Compound & Functional & Remark & Result \\
\hline
trigonal SrMg$_{2}$Bi$_{2}$(0001)/tetragonal AgAlSe$_{2}$(110) heterostructure & r2SCAN+rVV10 with HSE06 band edges & - & valence band offset ΔE$_{v}$ (positive if lower in AgAlSe$_{2}$) 1.87 eV; conduction band offset ΔE$_{c}$ (positive if lower in AgAlSe$_{2}$) 0.126 eV \\
rhombohedral KPrO$_{2}$(10$\bar{1}$4)/monoclinic SrNb$_{2}$O$_{6}$(010) heterostructure & r2SCAN+rVV10 with HSE06 band edges & 4f levels left out & valence band offset ΔE$_{v}$ (positive if lower in SrNb$_{2}$O$_{6}$) 0.472 eV; conduction band offset ΔE$_{c}$ (positive if lower in SrNb$_{2}$O$_{6}$) 0.986 eV \\
tetragonal Cu$_{2}$ZnGeSe$_{4}$(001)/cubic SrN$_{2}$O$_{6}$(100) heterostructure & r2SCAN+rVV10 with HSE06 band edges & - & valence band offset ΔE$_{v}$ (positive if lower in SrN$_{2}$O$_{6}$) 4.70 eV; conduction band offset ΔE$_{c}$ (positive if lower in SrN$_{2}$O$_{6}$) -0.28 eV \\